First-principles data

Crystal & Functional & Remark & Result \\
\hline
P4/nmm BiOBr(001) on Pnma Sb2S3(101), fit 2 & r2SCAN+rVV10 & - & work of separation 0.200 J m⁻²; minimum atom–atom distance between film and substrate 3.54 Å; potential step due to the interface dipole 0.341 eV \\
Zn(0001) on NaF(001) (rock salt structure) & r2SCAN+rVV10 & this method failed a lab check: a work of adhesion's change between two substrates & work of separation 0.320 J m⁻²; W$_{ad}$ (capped at 2γ_metal) 0.325 J m⁻²; wetting angle 116 deg \\
cobalt monogermanide (110) covered by zirconium disilicide (021) & r2SCAN+rVV10 & - & work of separation 3.77 J m⁻²; minimum atom–atom distance between film and substrate 2.12 Å; work function difference (film minus the substrate) -0.0524 eV \\
BaAgSb(10$\bar{1}$0) covered by CdZnTe$_{2}$(100) [zincblende (110)] & r2SCAN+rVV10 & - & work of separation 0.45 J m⁻²; minimum atom–atom distance between film and substrate 2.67 Å; potential step due to the interface dipole 0.61 eV \\
Ti$_{2}$AlC(0001) covered by zirconium carbide (100) & r2SCAN+rVV10 & - & work of separation 3.43 J m⁻²; minimum atom–atom distance between film and substrate 2.22 Å; work function difference (film minus the substrate) -0.570 eV \\
F-43m InP(110) on I4mm BaSrTi2O6(110) [perovskite (100)] & r2SCAN+rVV10 & - & work of separation 0.75 J m⁻²; minimum atom–atom distance between film and substrate 2.23 Å; potential step due to the interface dipole 0.18 eV \\
niobium(110) covered by CoPt(100) & r2SCAN+rVV10 & - & work of separation 5.28 J m⁻²; minimum atom–atom distance between film and substrate 2.63 Å; work function difference (film minus the substrate) 0.04 eV \\
Pmn21 Ag3PS4(100) on Ia-3 AgSbF6(100) & r2SCAN+rVV10 & - & work of separation 0.558 J m⁻²; minimum atom–atom distance between film and substrate 2.41 Å; potential step due to the interface dipole -0.496 eV \\
Zn$_{3}$Mo$_{2}$O$_{9}$(001) covered by molybdenum trioxide (100) & r2SCAN+rVV10 & - & work of separation 0.332 J m⁻²; minimum atom–atom distance between film and substrate 2.53 Å; potential step due to the interface dipole 0.313 eV \\
Ta$_{3}$B$_{2}$(110) covered by lanthanum monoselenide (100) & r2SCAN+rVV10 & - & work of separation 2.51 J m⁻²; minimum atom–atom distance between film and substrate 2.46 Å; work function difference (film minus the substrate) -2.69 eV \\
InGaAs$_{2}$(100) [zincblende (110)] covered by AlInAs$_{2}$(100) [zincblende (110)] & r2SCAN+rVV10 & - & work of separation 1.72 J m⁻²; d$_{min}$ across the interface 2.46 Å; interface dipole barrier -0.03 eV \\
Bi$_{2}$TeO$_{6}$(010) covered by distrontium silicide (001) & r2SCAN+rVV10 & - & work of separation 2.36 J m⁻²; minimum atom–atom distance between film and substrate 1.72 Å; potential step due to the interface dipole -3.22 eV \\